Computed values

compound; space group; case; method; remark; result
MgCu2-type PrNi2; -; -; r2SCAN meta-GGA; -; "Pr-projected mean phonon frequency 104 1/cm; Ni-projected mean phonon frequency 154 1/cm"
ScCoAl5; P4/mmm; substitutional Mn on the Co site, 1 of 4 replaced; GGA-PBEsol; -; DOS near EF (about ±0.4 eV) 0.398 states/eV per atom
MgZnPb4Sn2Se4S4; Pm; at 2 GPa; PET-MAD-S 1.6 (machine-learned potential); -; mean atomic volume 25 Å^3/atom
Sc2CF2; P-3m1; -; r²SCAN+rVV10; -; "maximum phonon frequency 704 1/cm; ωLO,max at Γ 704 1/cm; average phonon wavenumber 331 1/cm; θD (from mean phonon frequency) 634 K; largest frequency gap in the phonon band structure 0 1/cm; E_ZPE 61.5 meV/atom"
Zr2SbP; P6_3/mmc; -; HSE06 with spin–orbit coupling; -; "intrinsic electrical conductivity in the a direction divided by the relaxation time at 300 K 130 ×10¹⁸ per Ω m s; intrinsic electrical conductivity in the a direction divided by the relaxation time at 600 K 140 ×10¹⁸ per Ω m s; intrinsic electrical conductivity in the a direction divided by the relaxation time at 900 K 150 ×10¹⁸ per Ω m s; σcc/τ at zero doping and T = 300 K 93 ×10¹⁸ per Ω m s; σcc/τ at zero doping and T = 600 K 97 ×10¹⁸ per Ω m s; σcc/τ at zero doping and T = 900 K 110 ×10¹⁸ per Ω m s"
NiSbO4; Cmmm; -; r2SCAN meta-GGA; -; "shear modulus μ 63 GPa; Young modulus 172 GPa"
TlBa5I4; I4/m; -; r²SCAN+rVV10; -; "electric field gradient Vzz at Tl 9.81 ×10²¹ V/m²; η of the EFG at Tl 0.00; electric field gradient Vzz at I -2.69 ×10²¹ V/m²; η of the EFG at I 0.92; I quadrupolar coupling magnitude 44.7 MHz; I NQR frequency ν_NQR (highest line) 12.0 MHz"
TiNbC; R-3m; -; r2SCAN meta-GGA; -; "Re(ε) at 633 nm 2.0; ε″(633 nm) 18"
Sr2MoO4; Immm; O(1s) photoemission peak; r²SCAN+U; The crystal has few states at the Fermi level, so the lifted electron may raise that level in the supercell, and the energy with it. In r2SCAN such crystals' lines lay up to 0.8 eV above those with the electron taken out; binding energy with respect to EF 529.24 eV
CrAsSe; Pca2_1; -; r2SCAN meta-GGA; -; "NV (300 K) 8.9e+19 cm^-3; ΔE to next VB (same spin) 0.09 eV; energy separation between the spin-up and spin-down valence-band maxima 0.01 eV"
RbCoCl3; P6_3/mmc; -; r²SCAN+U+rVV10; -; mean atomic volume 25 Å^3/atom
CoNiAl2; Cm; -; optB88-vdW; -; mean atomic volume 12 Å^3/atom
InAlCl4(100) surface; Pnma; Cl-terminated, with AlCl2 and In beneath, from the bulk band edges; HSE06 hybrid DFT; -; valence band maximum below the vacuum level 7.6 eV
IrV3O9; C2/c; substitutional C on the O site, 8f (0.1, 0.39, 0.91), growth conditions giving the lowest defect formation energy; r²SCAN with HSE06 band edges; further charges may be stable; "formation energy E_f of the defect with charge +2 for a Fermi level at the top of the valence band 4.59 eV; formation energy E_f of the defect with charge +1 for a Fermi level at the top of the valence band 4.69 eV; formation energy E_f of the defect with charge 0 for a Fermi level at the top of the valence band 5.52 eV; formation energy E_f of the defect with charge -1 for a Fermi level at the top of the valence band 7.19 eV"
hexagonal MnPtGa; -; -; r2SCAN meta-GGA; -; "Re(ε) at 633 nm -2.4; ε″(633 nm) 15"
Sc3AsTe3; P2_1/m; -; r²SCAN+rVV10; -; "average phonon wavenumber 147 1/cm; θD (from mean phonon frequency) 283 K; largest frequency gap in the phonon band structure 0 1/cm; E_ZPE 27.4 meV/atom; cv at 298 K 0.281 J g⁻¹ K⁻¹"